{"compound": "Pb4SnS3Se2", "space_group": "I4/mmm", "method": "AM05", "cell volume [Å³]": 534.4, "number of formula units Z": 2}
{"compound": "monoclinic Hg2Zn4TeSSe4", "space_group": "C2", "method": "PET-OMat-S+D3(BJ) (machine-learned potential)", "cell volume (Z = 2) [Å³]": 601.9}
{"compound": "TiMo2", "space_group": "Cmmm", "method": "r2SCAN meta-GGA", "cell volume [Å³]": 187.7, "number of atoms in the cell": 12, "volume per atom [Å³]": 15.64}
{"compound": "monoclinic Ru2GeSi", "space_group": "P21", "method": "MACE-MPA-0 (machine-learned potential)", "cell volume [Å³]": 111.6, "number of formula units Z": 2}